First-principles data

Formula & Symmetry & System & Method & Computed layer band gap [eV] \\
\hline
LiI·2H$_{2}$O & P$\bar{1}$ & - & HSE06 & 4.95 \\
C$_{4}$H$_{6}$CuN$_{8}$ & P2$_{1}$/c & - & HSE06 & 4.07 \\
BaSr$_{2}$Pt & Cmcm & - & r2SCAN+rVV10 & 0.00 \\
P$_{2}$O$_{3}$ & P2$_{1}$ & layer: kind 2 of 2 & HSE06 & 4.93 \\